When rhombohedral PbZrO₃ (R-3c) is calculated with DFT (r2SCAN), the distance to the next valence band is 0.68 eV.
When cubic NaCaHgBi (F-43m) is calculated with r²SCAN+rVV10, the distance to the next valence band is 0.93 eV.